{"compound": "Cm2PN4", "space_group": "Pnma", "method": "DFT (r2SCAN)", "unit cell volume (28 atoms) [Å³]": 357.8}
{"compound": "BeIn2SiC2", "space_group": "P-6m2", "method": "rev-vdW-DF2", "unit cell volume (6 atoms) [Å³]": 97.77, "volume per atom [Å³]": 16.30}
{"compound": "Pd4La2Sb3P", "space_group": "P-4m2, #115", "method": "DFT (r2SCAN)", "unit cell volume [Å³]": 218.3, "number of atoms in the cell": 10}
{"compound": "NbAgS2", "space_group": "P63/mmc, #194", "method": "DFT-PBE", "unit cell volume (8 atoms) [Å³]": 154.4, "volume per atom [Å³]": 19.30}
{"compound": "SrPbS2", "space_group": "P4/mmm", "method": "PET-OMat-S (machine-learned potential)", "unit cell volume [Å³]": 110.0, "number of formula units Z": 1, "volume per atom [Å³]": 27.49}
{"compound": "barringerite (Fe2P)", "method": "DFT (r2SCAN)", "unit cell volume [Å³]": 98.55, "number of formula units Z": 3, "volume per atom [Å³]": 10.95}
{"compound": "InNb", "space_group": "P21/m, #11", "method": "DFT (r2SCAN)", "unit cell volume (4 atoms) [Å³]": 78.49}
{"compound": "NiCoZr2Sb2", "space_group": "I-42d, #122", "method": "r2SCAN+rVV10", "unit cell volume (Z = 4) [Å³]": 447.4}
{"compound": "Au2Sr", "space_group": "Imma, #74", "method": "r2SCAN+rVV10", "unit cell volume (12 atoms) [Å³]": 289.2, "volume per atom [Å³]": 24.10}
{"compound": "AlGaPSb", "space_group": "P3m1, #156", "method": "WC", "unit cell volume (4 atoms) [Å³]": 97.83}
{"compound": "Al2CoFe", "space_group": "P4/mmm, #123", "method": "DFT (r2SCAN)", "remark": "doubtful", "unit cell volume [Å³]": 46.30, "number of atoms in the cell": 4}
{"compound": "V2TiB6", "space_group": "P6/mmm, #191", "method": "DFT (r2SCAN)", "unit cell volume [Å³]": 71.91, "number of formula units Z": 1}
{"compound": "Ti9In2GaN3", "space_group": "P-3m1", "method": "DFT (r2SCAN)", "unit cell volume (Z = 1) [Å³]": 215.7}
{"compound": "NbS3-I", "space_group": "P-1, #2", "method": "r2SCAN+D4", "unit cell volume [Å³]": 309.9, "number of atoms in the cell": 16}
{"compound": "Ga3SbAs2", "space_group": "Cc, #9", "method": "r2SCAN+rVV10", "unit cell volume (Z = 8) [Å³]": 1168}
{"compound": "SnRbF3", "space_group": "P21/m, #11", "method": "rev-vdW-DF2", "unit cell volume (Z = 2) [Å³]": 218.8}
{"compound": "GaMn", "space_group": "P213, #198", "method": "DFT (r2SCAN)", "unit cell volume (Z = 4) [Å³]": 115.9, "volume per atom [Å³]": 14.49}
{"compound": "fluorite-type SrCl2", "space_group": "Fm-3m, #225", "method": "DFT-PBEsol", "unit cell volume (Z = 4) [Å³]": 330.5}
{"compound": "WZnO4", "space_group": "P2/c, #13", "method": "CHGNet 0.3.0 (machine-learned potential)", "unit cell volume (12 atoms) [Å³]": 138.8, "volume per atom [Å³]": 11.57}
{"compound": "Al2Si2O7", "space_group": "C2/m, #12", "method": "DFT-PBEsol", "unit cell volume [Å³]": 215.3, "number of formula units Z": 2}
{"compound": "Sc4InAl3", "space_group": "Pmma", "method": "DFT (r2SCAN)", "unit cell volume [Å³]": 320.6, "number of formula units Z": 2}
{"compound": "TaGe", "space_group": "I41md, #109", "method": "DFT (LDA)", "unit cell volume (Z = 4) [Å³]": 137.0}
{"compound": "WMoAs2Br2", "space_group": "P3m1", "method": "r2SCAN+D3(BJ)", "unit cell volume [Å³]": 122.6, "number of formula units Z": 1}
{"compound": "CdGe2I6", "space_group": "P-3m1, #164", "method": "DFT (LDA)", "unit cell volume (9 atoms) [Å³]": 305.1}